Simulation summary

Crystal	Symmetry	System	Theory	Calculated smallest direct gap [eV]
Cd₂HgS₂Te	Imm2	under biaxial strain of +1.5% in the (010) plane	MVS	1.351
ordered AlP₀.₇₅As₀.₂₅	R3m	4 GPa	HSE06 hybrid DFT	2.972
ordered AgCd₀.₅Zn₁.₅GaS₄	P1	8 GPa	revPBE0	3.797
lead sesquioxide (Pb₂O₃)	P2₁/c	12 GPa	HSE06 hybrid DFT	2.141
HgPtCl₆	C2/m	uniaxially strained by -1.5% along [001]	TASK	1.899
Rb₂Sn₂O₃	R3̄m	sheared by +3.6% between the [11̄00] and [0001] axes	PBE0@PBE	2.309
ordered Sc₀.₂₅Al₀.₇₅N	Amm2	-	M06-HF	9.756
NaTaO₂	R3m	-	DD-r²SCANH	2.970
RbLiCd₃O₄	Cm	-	DFT-LDA	0.727
Ga₂Al₅As₂Sb₅	R3m	-	Hartree-Fock	6.128
ordered Mg₀.₅Hg₀.₅O	R3̄m	-	optB88-vdW	2.070
LaTiBiO₆	P312	in the LaZrBiO₆ lattice	TASK	2.605